{"compound": "Gd2Re3B6", "space_group": "No. 15", "system": "(001) slab, terminated by a half-occupied layer of Re, with Gd beneath", "method": "r2SCAN", "Gd magnetic moment (topmost sites, within atomic spheres) [Bohr magnetons]": 7.07}